First-principles data

| formula | symmetry | method | remark | result |
|---|---|---|---|---|
| MgNp3O12Rb2 | R-3m | r2SCAN meta-GGA | - | E above hull 44 meV per atom; E_coh 5.53 eV atom⁻¹; ρ 5.85 g/cm³; formation energy per atom including spin-orbit coupling -2.784 eV atom⁻¹ |
| KO4Rb2Re | I-4 | r2SCAN meta-GGA | - | E above hull 10 meV per atom; E_coh 4.48 eV atom⁻¹; ρ 4.76 g/cm³; formation energy per atom including spin-orbit coupling -1.813 eV atom⁻¹ |
| BaGaN3Th | P2_1/m | r2SCAN meta-GGA | - | E above hull 80 meV per atom; E_coh 5.28 eV atom⁻¹; ρ 7.04 g/cm³; formation energy per atom including spin-orbit coupling -1.088 eV atom⁻¹ |
| Pu2Br2F3 | C2/m | r2SCAN meta-GGA | - | E above hull 35 meV per atom; E_coh 4.87 eV atom⁻¹; ρ 8.37 g/cm³; formation energy per atom including spin-orbit coupling -3.115 eV atom⁻¹ |
| BaHfO8P2 | P-3 | r2SCAN meta-GGA | - | E above hull 0.0 meV per atom; E_coh 6.26 eV atom⁻¹; ρ 4.83 g/cm³; formation energy per atom including spin-orbit coupling -3.099 eV atom⁻¹ |
| F6PdRb2Zn | Fm-3m | r2SCAN meta-GGA | - | E above hull 13 meV per atom; E_coh 3.70 eV atom⁻¹; ρ 5.08 g/cm³ |
| Na2BiAtO6 | P21/c | r2SCAN meta-GGA | - | E above hull 29 meV per atom; ρ 6.98 g/cm³; formation energy per atom including spin-orbit coupling -0.954 eV atom⁻¹ |
| RaPuO4(OH)·H2O | P-1 | r2SCAN meta-GGA | - | E above hull 2 meV per atom; E_coh 4.66 eV atom⁻¹; ρ 6.35 g/cm³; formation energy per atom including spin-orbit coupling -2.090 eV atom⁻¹ |
| Cu2ErO4Tb | P-3m1 | r2SCAN meta-GGA | 4f levels left out | E above hull 28 meV per atom; ρ 7.07 g/cm³ |
| B14CaMg | Imma | r2SCAN meta-GGA | - | E above hull 22 meV per atom; E_coh 5.92 eV atom⁻¹; ρ 2.75 g/cm³ |
| Cu2KMg2O12V3 | C2/c | r2SCAN+U | - | E above hull 13 meV per atom; ρ 3.78 g/cm³ |
| C10H10CuN2O6P2 | P-1 | r2SCAN+rVV10 | - | E above hull 215 meV per atom; E_coh 5.04 eV atom⁻¹; ρ 1.99 g/cm³ |
| CeLa2Si2 | P4/mbm | r2SCAN meta-GGA | - | E above hull 27 meV per atom; E_coh 4.92 eV atom⁻¹; ρ 5.71 g/cm³ |
| Ca2CdSb2 | Pnma | r2SCAN+rVV10 | - | E above hull 0.0 meV per atom; E_coh 3.23 eV atom⁻¹; ρ 4.95 g/cm³; formation energy per atom including spin-orbit coupling -0.960 eV atom⁻¹ |
| F2O6S2Zn | P-3 | r2SCAN+rVV10 | - | E above hull 0.0 meV per atom; E_coh 4.12 eV atom⁻¹; ρ 3.10 g/cm³ |
| C2H6AlF4N5 | Fdd2 | r2SCAN+rVV10 | - | E above hull 91 meV per atom; E_coh 4.57 eV atom⁻¹; ρ 2.05 g/cm³ |
| AgCl6KTl | C2 | r2SCAN+rVV10 | - | E above hull 34 meV per atom; E_coh 2.71 eV atom⁻¹; ρ 3.62 g/cm³; formation energy per atom including spin-orbit coupling -1.110 eV atom⁻¹ |
| AgO6RuSr2 | R3 | r2SCAN meta-GGA | - | E above hull 71 meV per atom; E_coh 4.71 eV atom⁻¹; ρ 6.03 g/cm³ |
| Cl6CsCuTl | C2 | r2SCAN+rVV10 | - | E above hull 51 meV per atom; E_coh 2.89 eV atom⁻¹; ρ 3.59 g/cm³; formation energy per atom including spin-orbit coupling -1.201 eV atom⁻¹ |
| BaCrNa2O4 | I-42m | r2SCAN+U | - | E above hull 19 meV per atom; ρ 4.20 g/cm³ |
| HgNiPaSe3 | P-1 | r2SCAN+rVV10 | - | E above hull 103 meV per atom; E_coh 4.27 eV atom⁻¹; ρ 7.17 g/cm³; formation energy per atom including spin-orbit coupling -0.834 eV atom⁻¹ |
| Se6Sn2Tl3U | C2/m | r2SCAN+rVV10 | - | E above hull 0.0 meV per atom; E_coh 3.78 eV atom⁻¹; ρ 7.38 g/cm³; formation energy per atom including spin-orbit coupling -0.733 eV atom⁻¹ |
| AgNp3O12Tl2 | R-3m | r2SCAN meta-GGA | - | E above hull 80 meV per atom; E_coh 5.14 eV atom⁻¹; ρ 7.88 g/cm³; formation energy per atom including spin-orbit coupling -2.163 eV atom⁻¹ |
| Cu7P12S9Br7 | P63mc | r2SCAN meta-GGA | - | E above hull 0.0 meV per atom; E_coh 3.30 eV atom⁻¹; ρ 3.46 g/cm³ |
| K2PbSe4U | P2/m | r2SCAN+rVV10 | - | E above hull 0.0 meV per atom; E_coh 4.10 eV atom⁻¹; ρ 5.72 g/cm³; formation energy per atom including spin-orbit coupling -1.350 eV atom⁻¹ |
| H5K4Rb | C2/m | r2SCAN meta-GGA | - | E above hull 3 meV per atom; E_coh 1.86 eV atom⁻¹; ρ 1.74 g/cm³ |
| AgAsLi2S4 | I-42m | r2SCAN meta-GGA | - | E above hull 0.0 meV per atom; E_coh 3.28 eV atom⁻¹; ρ 3.24 g/cm³ |
| AtBaO2Sb | Cmcm | r2SCAN+rVV10 | - | E above hull 0.0 meV per atom; ρ 6.64 g/cm³; formation energy per atom including spin-orbit coupling -1.966 eV atom⁻¹ |
| AgBaLiS2 | Cmme | r2SCAN meta-GGA | - | E above hull 60 meV per atom; E_coh 3.90 eV atom⁻¹; ρ 4.64 g/cm³ |
| AgFRaTe | P4/nmm | r2SCAN+rVV10 | - | E above hull 0.0 meV per atom; E_coh 4.21 eV atom⁻¹; ρ 7.72 g/cm³; formation energy per atom including spin-orbit coupling -2.145 eV atom⁻¹ |
| BaO7SrTa2 | Immm | r2SCAN meta-GGA | - | E above hull 0.0 meV per atom; E_coh 6.93 eV atom⁻¹; ρ 7.31 g/cm³; formation energy per atom including spin-orbit coupling -3.328 eV atom⁻¹ |
| EuO8P2Rb3 | P-3m1 | r2SCAN meta-GGA | - | E above hull 0.0 meV per atom; E_coh 5.08 eV atom⁻¹; ρ 4.27 g/cm³ |